DFT results

r2SCAN+rVV10 with HSE06 band edges predicts that strontium incorporated on the silver sublattice (SrAg) in monoclinic Ag2 Hg1 S1 Sn1 Te3 (Cm, No. 8) has a charge-state transition level (+/0) referenced to the VBM of 0.55 eV and a charge-state transition level (+/0) under the CBM of 0.01 eV.

r2SCAN with HSE06 band edges predicts that arsenic incorporated on the oxygen sublattice (AsO) in β-Ga2O3 (C2/m, No. 12) (site 4i at 0.5 0 0.76) (remark: further charges may be stable) has a charge-state transition level (+/0) referenced to the VBM of 3.14 eV and a charge-state transition level (+/0) under the CBM of 1.04 eV.